DFT results

Calculations on SrPbHf2O6 (space group I-42m, #121) with SevenNet-0 (machine-learned potential) yield a unit cell volume (Z = 2) of 280.7 Å³.
With r²SCAN, we obtain for La3CoIn3Si2 (space group P-62m) a unit cell volume of 215.8 Å³ and a number of atoms in the cell of 9.